Formula & Space group & Theory & Average volume per atom [Å³ per atom] \\
\hline
BaCa2Au2 & Cmc21 & DFT (r2SCAN) & 31.7 \\
CuAu-ordered AlGaN2 & - & PET-OMat-S (machine-learned potential) & 11.2 \\